DFT results

| Formula | Symmetry | Case | Theory | Result | experiment |
|---|---|---|---|---|---|
| SnGaBO4 | Pnma, #62 | - | GW (G0W0@r²SCAN) | calculated smallest direct gap 4.570 eV | - |
| barium chromate (BaCrO4) | I41/a, #88 | - | GGA-PBEsol | calculated smallest direct gap 2.595 eV | BaCrO4 (Pnma): band gap 2.63 eV |
| Sb2SeO6 | Ccce, #68 | - | HSE | calculated smallest direct gap 2.745 eV; median energy of the optical transitions 7.462 eV | - |
| CH7Ga3O | P-1 | -2.4% biaxial strain in the (010) plane | PBEsol+D3(BJ) | calculated smallest direct gap 2.656 eV | - |
| hafnon (hafnium silicate) | - | under uniaxial strain of +1.5% in the [001] direction | HSE | calculated smallest direct gap 7.635 eV; energy relative to the unstrained cell 2.990 meV/atom; uniaxial stress, positive in tension 5.843 GPa | - |
| Zn2Cd4SeTe5 | P3m1, #156 | under biaxial strain of +1.5% in the (0001) plane | GLLB-SC | calculated smallest direct gap 1.094 eV | - |
| In2CN2O2 | P-3m1 | - | GGA-PBEsol | calculated smallest direct gap 2.154 eV | - |
| Ba2SOCl2 | C2, #5 | cell parameters taken from Ca2SOCl2 | HSE12s | calculated smallest direct gap 4.007 eV; hole mass (harmonic mean over directions) 1.725 m_e | - |
| NaSrRhF6 (sodium strontium rhodium fluoride) | P312, #149 | under biaxial strain of +1.6% in the (0001) plane | DD-RSH-CAM | calculated smallest direct gap 9.390 eV | - |
| Sc4GaAl3N8 (scandium gallium aluminum nitride) | R3m, #160 | - | HSE | calculated smallest direct gap 2.187 eV; hole mass (harmonic mean over directions) 0.536 m_e | - |
| ZnTaVO6 (zinc tantalum vanadium oxide) | P1, #1 | ε_biax = +3% in the (001) plane, all other strains zero | HSE12 | calculated smallest direct gap 4.567 eV | - |
| GaAl2As3 (gallium aluminum arsenide) | P31m, #157 | - | DD-r²SCANH | calculated smallest direct gap 2.091 eV | - |